DFT results

1. AgInSn (F$\bar{4}$3m): PBEsol volume of the conventional unit cell (Z = 4) 289.5 Å³
2. LiZn$_{2}$AlS$_{4}$ (Pc): r²SCAN volume of the conventional unit cell (16 atoms) 313.6 Å³